Computed values

DFT (r2SCAN) gives Ti3InO (Cmcm) a unit-cell volume (20 atoms) of 297.4 Å³ and a volume per atom of 14.87 Å³.
r²SCAN+D3 predicts that LiCl·H₂O (Cmcm) has a cell volume V of 430.8 Å³, a number of formula units Z of 8 and a volume per atom of 10.77 Å³.
vdW-DF-C09 predicts that Al₃PAs₂ (P3m1) has a cell volume V of 135.2 Å³ and a number of atoms in the cell of 6.
DFT (PBEsol) gives A15 Mo₃Sn a volume of the conventional unit cell (8 atoms) of 129.7 Å³.
DFT (PBEsol) predicts that SrRuAgP (P4/nmm) has a volume of the unit cell (8 atoms) of 169.6 Å³.
DFT (r2SCAN) predicts that Mg5Rh3 (I4/mmm) has a volume of the conventional unit cell (16 atoms) of 254.4 Å³ and a volume per atom of 15.90 Å³.
DFT (PBE) predicts that SrCoSeO₂ (P4/mmm) has a volume of the unit cell (Z = 1) of 79.57 Å³.
PET-MAD-S 1.6 (machine-learned potential) predicts that HfScB₂ (Pmc2₁) has a cell volume V (Z = 2) of 105.0 Å³.